Calculated properties

formula, space group, theory, result
GaTlP2S7, C2, r2SCAN meta-GGA, hole effective mass along b 0.96 mₑ; mh* (6° from c*) 1.8 mₑ; hole eff. mass (6° from a) 3.0 mₑ
C16H10CdCl2N10S2, P-1, r2SCAN+rVV10, hole eff. mass (23° from a) 2.0 mₑ; hole effective mass along a direction 13° from [110] 6.0 mₑ
NpTl3Sb3Se8, R-3m, r2SCAN+rVV10, hole effective mass in the ab plane 0.29 mₑ; mh* (∥ c) 0.26 mₑ
PaTl2LiS4, P2/m, r2SCAN+rVV10, "effective hole mass along the ab-plane normal 0.36 mₑ; hole effective mass along b 1.6 mₑ; a-axis hole mass mh,a 2.4 mₑ"
NiTeO4, Imma, r2SCAN+U, "a-axis hole mass mh,a 1.1 mₑ"
Ca2Ba2Sb2Se, I4/mmm, r2SCAN+rVV10, hole effective mass in the ab plane 1.2 mₑ; mh* (∥ c) 0.27 mₑ
Rb2PtSe2O6, C2/m, r2SCAN+rVV10, hole effective mass along b 2.7 mₑ
VBaF6, P-1, r2SCAN+U, hole effective mass along a direction 17° from [111] 14 mₑ; mh* (18° from b) 43 mₑ